First-principles data

AuInS2 [R-3m] by r2SCAN+rVV10 -> energy released on O2 uptake 4.04 eV per molecule, first-step gravimetric O2 capacity 2.1 %
IrSbP [P21/c] by r²SCAN -> energy released on O2 uptake 5.17 eV per molecule, first-step gravimetric O2 capacity 10.0 %
Li2BaBi2 [I4/mmm], species: O2 by r2SCAN+rVV10 -> energy released on O2 uptake 8.58 eV per molecule, first-step gravimetric O2 capacity 2.8 %
CsHgAsS4 [I-4] by r2SCAN+rVV10 (remark: the crystal is unstable) -> energy released on O2 uptake 4.88 eV per molecule
HgAs2 [Pna21] by r2SCAN+rVV10 (remark: the crystal is unstable) -> energy released on O2 uptake 4.44 eV per molecule